compound & space group & functional & result \\
\hline
tetragonal Ga$_{2}$InTi$_{9}$ & P4/mmm, no. 123 & r2SCAN & average net Bader charge per Ti atom 0.56 e; average net Bader charge per In atom -1.63 e; average net Bader charge per Ga atom -1.69 e \\
orthorhombic Hf$_{6}$Rh$_{5}$Zn & Immm, no. 71 & r2SCAN & average net Bader charge per Hf atom 1.57 e; average net Bader charge per Rh atom -1.74 e; average net Bader charge per Zn atom -0.72 e \\
orthorhombic IrPd$_{2}$Zr$_{3}$ & Cmmm, no. 65 & r2SCAN & average net Bader charge per Zr atom 1.55 e; average net Bader charge per Ir atom -2.07 e; average net Bader charge per Pd atom -1.30 e \\
Sc2ZrGa4 & Immm & r2SCAN & average net Bader charge per Sc atom 1.46 e; average net Bader charge per Zr atom 1.45 e; average net Bader charge per Ga atom -1.09 e \\